{"formula": "ScVAs2O8", "sg": "#12", "xc": "PET-OMat-S (machine-learned potential)", "unit cell volume [Å³]": 306.2, "number of formula units Z": 2}